Crystal, Symmetry, System, Functional, Remark, Result
Sr2Pd3O8 (strontium palladium oxide), "R-3m, #166", n-type carriers, r²SCAN + SOC, "The undoped crystal's own electrons and holes change the coefficient by 10 μV/K or more up to 10¹⁸ per cm³ at 600 K and up to 10¹⁹ at 900 K, and the second set's often at heavier doping and lower temperature too. Those values hang on the gap, and on giving electrons and holes the same relaxation time. r2SCAN usually makes a gap too narrow. HSE06 gives these bands a gap of 2.35 eV", Seebeck coefficient at 900 K (doping 1e+18 per cm³) -146 μV/K; Seebeck coefficient at 900 K (doping 1e+19 per cm³) -377 μV/K; Seebeck coefficient at 900 K (doping 1e+20 per cm³) -392 μV/K; Seebeck coefficient at 900 K (doping 1e+21 per cm³) -196 μV/K
HfCoAs (hafnium cobalt arsenide), "Pnma, #62", n-type carriers, r²SCAN + SOC, "The undoped crystal's own electrons and holes change the coefficient by 10 μV/K or more up to 10²⁰ per cm³ at 300 K, up to 10²¹ at 600 K and up to 10²¹ at 900 K, and the second set's often at heavier doping and lower temperature too. Those values hang on the overlap, and on giving electrons and holes the same relaxation time. r2SCAN can close a real gap. HSE06 gives these bands no gap", Seebeck coefficient at 900 K (doping 1e+18 per cm³) -44 μV/K; Seebeck coefficient at 900 K (doping 1e+19 per cm³) -44 μV/K; Seebeck coefficient at 900 K (doping 1e+20 per cm³) -49 μV/K; Seebeck coefficient at 900 K (doping 1e+21 per cm³) -75 μV/K
Ca2BiVO6 (calcium bismuth vanadium oxide), "Cmc2_1, #36", n-type carriers, r²SCAN + SOC, "The electrons are so heavy that they may hop rather than move in bands, which the calculation assumes", Seebeck coefficient at 900 K (doping 1e+18 per cm³) -852 μV/K; Seebeck coefficient at 900 K (doping 1e+19 per cm³) -654 μV/K; Seebeck coefficient at 900 K (doping 1e+20 per cm³) -456 μV/K; Seebeck coefficient at 900 K (doping 1e+21 per cm³) -257 μV/K
beta1-NiZn, "P4/mmm, #123", n-type carriers, r²SCAN + SOC, "The undoped crystal's own electrons and holes change the coefficient by 10 μV/K or more up to 10²¹ per cm³ at 300 K, up to 10²¹ at 600 K and up to 10²¹ at 900 K, and the second set's often at heavier doping and lower temperature too. Those values hang on the overlap, and on giving electrons and holes the same relaxation time", Seebeck coefficient at 900 K (doping 1e+18 per cm³) -10 μV/K; Seebeck coefficient at 900 K (doping 1e+19 per cm³) -10 μV/K; Seebeck coefficient at 900 K (doping 1e+20 per cm³) -10 μV/K; Seebeck coefficient at 900 K (doping 1e+21 per cm³) -11 μV/K
Cs2NaAsO4, "P2_1/m, #11", n-type carriers, HSE06 + SOC, -, Seebeck coefficient at 900 K (doping 1e+18 per cm³) -519 μV/K; Seebeck coefficient at 900 K (doping 1e+19 per cm³) -323 μV/K; Seebeck coefficient at 900 K (doping 1e+20 per cm³) -144 μV/K
PbZrF6 (lead zirconium fluoride), "Cmme, #67", n-type carriers, HSE06 + SOC, -, Seebeck coefficient at 900 K (doping 1e+18 per cm³) -790 μV/K; Seebeck coefficient at 900 K (doping 1e+19 per cm³) -592 μV/K; Seebeck coefficient at 900 K (doping 1e+20 per cm³) -393 μV/K; Seebeck coefficient at 900 K (doping 1e+21 per cm³) -191 μV/K
BaSnGeO5, "C2/c, #15", free holes, HSE06 + SOC, -, Seebeck coefficient at 900 K (doping 1e+18 per cm³) 790 μV/K; Seebeck coefficient at 900 K (doping 1e+19 per cm³) 591 μV/K; Seebeck coefficient at 900 K (doping 1e+20 per cm³) 393 μV/K; Seebeck coefficient at 900 K (doping 1e+21 per cm³) 194 μV/K
KLiYF5 (potassium lithium yttrium fluoride), "P2_1/c, #14", free holes, r²SCAN + SOC, "The holes are so heavy that they may hop rather than move in bands, which the calculation assumes", Seebeck coefficient at 900 K (doping 1e+18 per cm³) 865 μV/K; Seebeck coefficient at 900 K (doping 1e+19 per cm³) 667 μV/K; Seebeck coefficient at 900 K (doping 1e+20 per cm³) 468 μV/K; Seebeck coefficient at 900 K (doping 1e+21 per cm³) 270 μV/K
BaGe (barium germanide), "Cmcm, #63", free holes, r²SCAN + SOC, "The undoped crystal's own electrons and holes change the coefficient by 10 μV/K or more up to 10²⁰ per cm³ at 300 K, up to 10²¹ at 600 K and up to 10²¹ at 900 K, and the second set's often at heavier doping and lower temperature too. Those values, of which some even have their sign reversed, hang on the overlap, and on giving electrons and holes the same relaxation time. r2SCAN can close a real gap. HSE06 gives these bands no gap", Seebeck coefficient at 900 K (doping 1e+18 per cm³) -19 μV/K; Seebeck coefficient at 900 K (doping 1e+19 per cm³) -19 μV/K; Seebeck coefficient at 900 K (doping 1e+20 per cm³) -15 μV/K; Seebeck coefficient at 900 K (doping 1e+21 per cm³) 12 μV/K
4H-SnS2, -, free holes, r²SCAN + SOC, -, Seebeck coefficient at 900 K (doping 1e+18 per cm³) 840 μV/K; Seebeck coefficient at 900 K (doping 1e+19 per cm³) 644 μV/K; Seebeck coefficient at 900 K (doping 1e+20 per cm³) 447 μV/K; Seebeck coefficient at 900 K (doping 1e+21 per cm³) 254 μV/K
CaB2C2, I4/mcm, holes, HSE06 + SOC, -, Seebeck coefficient at 900 K (doping 1e+18 per cm³) 563 μV/K; Seebeck coefficient at 900 K (doping 1e+19 per cm³) 530 μV/K; Seebeck coefficient at 900 K (doping 1e+20 per cm³) 337 μV/K; Seebeck coefficient at 900 K (doping 1e+21 per cm³) 164 μV/K
Na14Cd2O9 (sodium cadmium oxide), "P-3, #147", n-type carriers, r²SCAN + SOC, -, Seebeck coefficient at 900 K (doping 1e+18 per cm³) -505 μV/K; Seebeck coefficient at 900 K (doping 1e+19 per cm³) -310 μV/K; Seebeck coefficient at 900 K (doping 1e+20 per cm³) -135 μV/K